{"formula": "HfZrGe2O8", "sg": "C222", "xc": "r2SCAN", "unit cell volume [Å³]": 295.7, "number of formula units Z": 2}
{"formula": "TeMoO6", "sg": "No. 123", "xc": "PET-MAD-S 1.6 (machine-learned potential)", "unit cell volume [Å³]": 108.8, "number of formula units Z": 1}
{"formula": "Ag2InSbO6", "sg": "No. 74", "xc": "r2SCAN+rVV10", "unit cell volume [Å³]": 512.8, "number of formula units Z": 4}
{"formula": "RbNaTeBr4Cl2", "sg": "No. 5", "xc": "HSE12", "unit cell volume (Z = 2) [Å³]": 681.5}
{"formula": "Ba2Zn7Al", "sg": "No. 115", "xc": "LDA", "unit cell volume (10 atoms) [Å³]": 202.8}
{"formula": "Heusler MgNi2In", "sg": "No. 225", "xc": "PET-OMAD-S (machine-learned potential)", "unit cell volume [Å³]": 227.1, "number of formula units Z": 4}
{"formula": "B2 ZnAu", "sg": "Pm-3m", "xc": "r2SCAN", "unit cell volume [Å³]": 31.26, "number of atoms in the cell": 2, "volume per atom [Å³]": 15.63}
{"formula": "Cd4S2SeTe", "sg": "I-42m", "xc": "vdW-DF-C09", "unit cell volume [Å³]": 449.7, "number of atoms in the cell": 16}
{"formula": "In2GaF5", "sg": "No. 107", "xc": "r2SCAN+rVV10", "unit cell volume (16 atoms) [Å³]": 302.6}
{"formula": "face-centered cubic lithium metal", "xc": "LDA", "unit cell volume (4 atoms) [Å³]": 74.94}
{"formula": "K4Ge(P2S6)2", "sg": "No. 15", "xc": "vdW-DF2", "unit cell volume [Å³]": 2329, "number of atoms in the cell": 84, "volume per atom [Å³]": 27.73}
{"formula": "WMnB2", "sg": "No. 119", "xc": "r2SCAN", "unit cell volume [Å³]": 150.6, "number of formula units Z": 4, "volume per atom [Å³]": 9.410}
{"formula": "Co2GeSi", "sg": "No. 4", "xc": "PBEsol", "unit cell volume [Å³]": 90.45, "number of formula units Z": 2}
{"formula": "SrPd2As2", "sg": "No. 139", "xc": "r2SCAN", "unit cell volume [Å³]": 199.3, "number of formula units Z": 2}
{"formula": "Th2Ni11Zn6", "sg": "No. 166", "xc": "r2SCAN", "unit cell volume (hexagonal axes) [Å³]": 769.5, "number of formula units Z": 3}
{"formula": "CsRbNaScF6", "sg": "No. 131", "xc": "PET-MAD-S 1.6 (machine-learned potential)", "unit cell volume (Z = 2) [Å³]": 328.2, "volume per atom [Å³]": 16.41}